compound  space group  theory  result
Ra2B2O5  P-1  r2SCAN meta-GGA  number of electrons in occupied 2p states per B atom 1.1; boron 2p band centre (filled states only, valence band top at zero) -4.18 eV; number of electrons in occupied 2p states per O atom 5.1; oxygen 2p band centre (filled states only, valence band top at zero) -2.34 eV
Mg2TiO4  Pbam  r2SCAN meta-GGA  number of electrons in occupied 3d states per Ti atom 1.9; titanium 3d band centre (filled states only, valence band top at zero) -3.30 eV; number of electrons in occupied 2p states per O atom 5.2; oxygen 2p band centre (filled states only, valence band top at zero) -2.31 eV
C20H12N2O8  P-1  r2SCAN+rVV10  number of electrons in occupied 2p states per C atom 2.4; carbon 2p band centre (filled states only, valence band top at zero) -5.88 eV; number of electrons in occupied 1s states per H atom 0.6; hydrogen 1s band centre (filled states only, valence band top at zero) -7.42 eV; number of electrons in occupied 2p states per O atom 4.7; oxygen 2p band centre (filled states only, valence band top at zero) -4.53 eV
C7H5AlCl2O2  P-1  r2SCAN+rVV10  number of electrons in occupied 3p states per Al atom 0.8; aluminum 3p band centre (filled states only, valence band top at zero) -4.17 eV; number of electrons in occupied 1s states per H atom 0.7; hydrogen 1s band centre (filled states only, valence band top at zero) -4.93 eV; number of electrons in occupied 2p states per C atom 2.7; carbon 2p band centre (filled states only, valence band top at zero) -4.18 eV
C10H10Br2O6  Cc  r2SCAN+rVV10  number of electrons in occupied 2p states per C atom 2.5; carbon 2p band centre (filled states only, valence band top at zero) -5.51 eV; number of electrons in occupied 1s states per H atom 0.6; hydrogen 1s band centre (filled states only, valence band top at zero) -5.28 eV; number of electrons in occupied 2p states per O atom 4.4; oxygen 2p band centre (filled states only, valence band top at zero) -4.12 eV
TiMnCuS4  Imma  r2SCAN meta-GGA  number of electrons in occupied 3d states per Cu atom 9.6; band center ε_3d − E_F of occupied Cu states -2.49 eV; number of electrons in occupied 3d states per Mn atom 5.3; band center ε_3d − E_F of occupied Mn states -3.59 eV; number of electrons in occupied 3d states per Ti atom 2.6; band center ε_3d − E_F of occupied Ti states -3.38 eV
RbMg2Cd2As3  R-3m  r2SCAN+rVV10  number of electrons in occupied 4p states per Rb atom 6.0; rubidium 4p band centre (filled states only, valence band top at zero) -11.71 eV; number of electrons in occupied 4d states per Cd atom 10; cadmium 4d band centre (filled states only, valence band top at zero) -8.75 eV; number of electrons in occupied 4s states per As atom 1.8; arsenic 4s band centre (filled states only, valence band top at zero) -10.72 eV
La3SbS5Cl2  Cc  r2SCAN+rVV10  number of electrons in occupied 3p states per S atom 4.7; sulfur 3p band centre (filled states only, valence band top at zero) -1.79 eV; number of electrons in occupied 3p states per Cl atom 5.5; chlorine 3p band centre (filled states only, valence band top at zero) -2.78 eV
Au2GdO4  C2/c  r2SCAN meta-GGA  number of electrons in occupied 2p states per O atom 4.9; oxygen 2p band centre (filled states only, valence band top at zero) -4.18 eV
C15H17NO2S  P-1  r2SCAN+rVV10  number of electrons in occupied 2p states per C atom 2.9; carbon 2p band centre (filled states only, valence band top at zero) -4.48 eV; number of electrons in occupied 1s states per H atom 0.7; hydrogen 1s band centre (filled states only, valence band top at zero) -5.29 eV; number of electrons in occupied 2p states per O atom 4.8; oxygen 2p band centre (filled states only, valence band top at zero) -3.75 eV
IrRu2W  Ama2  r2SCAN meta-GGA  number of electrons in occupied 5d states per W atom 4.8; band center ε_5d − E_F of occupied W states -3.15 eV; number of electrons in occupied 4d states per Ru atom 7.2; band center ε_4d − E_F of occupied Ru states -2.93 eV; number of electrons in occupied 5d states per Ir atom 7.8; band center ε_5d − E_F of occupied Ir states -3.75 eV
ScMnBi2O6  C2/c  r2SCAN+U  number of electrons in occupied 3d states per Sc atom 1.2; scandium 3d band centre (filled states only, valence band top at zero) -3.34 eV; number of electrons in occupied 2p states per O atom 5.0; oxygen 2p band centre (filled states only, valence band top at zero) -2.85 eV